{"formula": "tetragonal Bi1 Pd9 Zn2", "sg": "P4/mmm", "xc": "DFT (r2SCAN)", "principal component of the electric field gradient at the zinc site [×10²¹ V/m²]": 0.03, "principal component of the electric field gradient at the bismuth site [×10²¹ V/m²]": 6.95, "asymmetry parameter η of the Bi EFG tensor": 0.00, "Bi quadrupolar coupling constant C_Q (absolute value) [MHz]": 70.9, "max. NQR freq. (Bi) [MHz]": 11.8}
{"formula": "orthorhombic Al1 Pd5 Y3", "sg": "Imma", "xc": "DFT (r2SCAN)", "principal component of the electric field gradient at the aluminum site [×10²¹ V/m²]": 0.51, "asymmetry parameter η of the Al EFG tensor": 0.63, "Al quadrupolar coupling constant C_Q (absolute value) [MHz]": 1.80, "max. NQR freq. (Al) [MHz]": 0.505}
{"formula": "triclinic C16H10CdN4O4S2", "sg": "P-1", "xc": "r2SCAN+rVV10", "principal component of the electric field gradient at the cadmium site [×10²¹ V/m²]": 9.22, "asymmetry parameter η of the Cd EFG tensor": 0.22}
{"formula": "orthorhombic Gd1 O16 V4 Y3", "sg": "C222", "xc": "DFT (r2SCAN)", "principal component of the electric field gradient at the gadolinium site [×10²¹ V/m²]": 6.69, "asymmetry parameter η of the Gd EFG tensor": 0.17, "Gd quadrupolar coupling constant C_Q (absolute value) [MHz]": 206, "max. NQR freq. (Gd) [MHz]": 103}
{"formula": "CsY(SeO3)2", "sg": "Pa-3", "xc": "DFT (r2SCAN)", "principal component of the electric field gradient at the selenium site [×10²¹ V/m²]": -35.1, "asymmetry parameter η of the Se EFG tensor": 0.00, "principal component of the electric field gradient at the oxygen site [×10²¹ V/m²]": 13.3, "asymmetry parameter η of the O EFG tensor": 0.08, "O quadrupolar coupling constant C_Q (absolute value) [MHz]": 8.26, "max. NQR freq. (O) [MHz]": 2.47}
{"formula": "hexagonal In1 Sc1 Y1", "sg": "P63/mmc", "xc": "DFT (r2SCAN)", "principal component of the electric field gradient at the indium site [×10²¹ V/m²]": 6.15, "asymmetry parameter η of the In EFG tensor": 0.00, "In quadrupolar coupling constant C_Q (absolute value) [MHz]": 115, "max. NQR freq. (In) [MHz]": 19.1}
{"formula": "orthorhombic H2 Po1 Th1", "sg": "Pmmn", "xc": "DFT (r2SCAN)", "principal component of the electric field gradient at the thorium site [×10²¹ V/m²]": 26.6, "asymmetry parameter η of the Th EFG tensor": 0.17, "Th quadrupolar coupling constant C_Q (absolute value) [MHz]": 2002, "max. NQR freq. (Th) [MHz]": 597, "principal component of the electric field gradient at the hydrogen site [×10²¹ V/m²]": -0.49, "asymmetry parameter η of the H EFG tensor": 0.01}
{"formula": "CaCuGeO4·H2O", "sg": "P21/c", "xc": "r2SCAN+U", "principal component of the electric field gradient at the calcium site [×10²¹ V/m²]": 1.51, "asymmetry parameter η of the Ca EFG tensor": 0.46, "Ca quadrupolar coupling constant C_Q (absolute value) [MHz]": 1.49, "max. NQR freq. (Ca) [MHz]": 0.312, "principal component of the electric field gradient at the germanium site [×10²¹ V/m²]": 4.61, "asymmetry parameter η of the Ge EFG tensor": 0.69}
{"formula": "RbAg(NO3)2", "sg": "P21/c", "xc": "DFT (r2SCAN)", "principal component of the electric field gradient at the rubidium site [×10²¹ V/m²]": 2.72, "asymmetry parameter η of the Rb EFG tensor": 0.50, "Rb quadrupolar coupling constant C_Q (absolute value) [MHz]": 8.79, "max. NQR freq. (Rb) [MHz]": 4.57, "principal component of the electric field gradient at the silver site [×10²¹ V/m²]": -5.92, "asymmetry parameter η of the Ag EFG tensor": 0.94}
{"formula": "monoclinic Cd1 Cl6 K2 Tl2", "sg": "C2/m", "xc": "r2SCAN+rVV10", "principal component of the electric field gradient at the potassium site [×10²¹ V/m²]": 1.02, "asymmetry parameter η of the K EFG tensor": 0.95, "K quadrupolar coupling constant C_Q (absolute value) [MHz]": 1.49, "max. NQR freq. (K) [MHz]": 0.849, "principal component of the electric field gradient at the thallium site [×10²¹ V/m²]": -4.34, "asymmetry parameter η of the Tl EFG tensor": 0.91}
{"formula": "antiperovskite Ti3TlN", "xc": "DFT (r2SCAN)", "principal component of the electric field gradient at the titanium site [×10²¹ V/m²]": -9.28, "asymmetry parameter η of the Ti EFG tensor": 0.00, "Ti quadrupolar coupling constant C_Q (absolute value) [MHz]": 55.4, "max. NQR freq. (Ti) [MHz]": 11.9, "principal component of the electric field gradient at the thallium site [×10²¹ V/m²]": -0.96, "asymmetry parameter η of the Tl EFG tensor": 0.00}
{"formula": "tetragonal Rh4 Sc1 Sn3", "sg": "I4/mmm", "xc": "DFT (r2SCAN)", "principal component of the electric field gradient at the scandium site [×10²¹ V/m²]": -0.84, "asymmetry parameter η of the Sc EFG tensor": 0.00, "Sc quadrupolar coupling constant C_Q (absolute value) [MHz]": 4.44, "max. NQR freq. (Sc) [MHz]": 0.952, "principal component of the electric field gradient at the rhodium site [×10²¹ V/m²]": -0.61, "asymmetry parameter η of the Rh EFG tensor": 0.67}
{"formula": "RaSr2Sb2", "sg": "P-3m1", "xc": "r2SCAN+rVV10", "principal component of the electric field gradient at the antimony site [×10²¹ V/m²]": 1.97, "asymmetry parameter η of the Sb EFG tensor": 0.00, "Sb quadrupolar coupling constant C_Q (absolute value) [MHz]": 25.8, "max. NQR freq. (Sb) [MHz]": 7.74}
{"formula": "Sr4Nb3VO12", "sg": "Im-3m", "xc": "r2SCAN+U", "principal component of the electric field gradient at the strontium site [×10²¹ V/m²]": -1.70, "asymmetry parameter η of the Sr EFG tensor": 0.00, "Sr quadrupolar coupling constant C_Q (absolute value) [MHz]": 12.5, "max. NQR freq. (Sr) [MHz]": 2.09, "principal component of the electric field gradient at the niobium site [×10²¹ V/m²]": -6.85, "asymmetry parameter η of the Nb EFG tensor": 0.00}
{"formula": "tetragonal ordered SrMg0.75Zn0.25", "sg": "P4/mmm", "xc": "DFT (r2SCAN)", "principal component of the electric field gradient at the zinc site [×10²¹ V/m²]": -0.04}
{"formula": "tetragonal Cu2 In1 Sc2", "sg": "P42/mnm", "xc": "DFT (r2SCAN)", "principal component of the electric field gradient at the copper site [×10²¹ V/m²]": -2.71, "asymmetry parameter η of the Cu EFG tensor": 0.03, "Cu quadrupolar coupling constant C_Q (absolute value) [MHz]": 14.4, "max. NQR freq. (Cu) [MHz]": 7.20, "principal component of the electric field gradient at the indium site [×10²¹ V/m²]": 11.0, "asymmetry parameter η of the In EFG tensor": 0.00}